Simulation summary

Task: estimate the DFT (r2SCAN) result for Al2NaPS6 [I4/mcm].
Answer: conventional cell volume 1025 Å³ and number of formula units Z 4

Task: estimate the DFT-PBEsol result for silver gallium telluride (AgGaTe2) [I-42d].
Answer: conventional cell volume (16 atoms) 477.2 Å³

Q: What does DFT-PBEsol give for MgBe2Se3 [Cc]?
A: The conventional cell volume (24 atoms) is 470.2 Å³.

Q: What does CHGNet 0.3.0 (machine-learned potential) give for GeP4SnZn2 [I-4]?
A: The conventional cell volume is 352.1 Å³, the number of formula units Z is 2 and the volume per atom is 22.01 Å³.

Q: What does DFT-PBE give for AlPS [P213]?
A: The conventional cell volume (12 atoms) is 207.1 Å³ and the volume per atom is 17.26 Å³.

Task: estimate the hybrid DFT (HSE06) result for Ba2PbSiZn2 [Amm2].
Answer: conventional cell volume (Z = 2) 363.2 Å³

Q: What does DFT (LDA) give for VCo3 [P63/mmc]?
A: The conventional cell volume (24 atoms) is 242.6 Å³.

Q: What does revPBE+D3(BJ) give for AlAsBiIn [Pm]?
A: The conventional cell volume is 235.2 Å³ and the number of atoms in the cell is 8.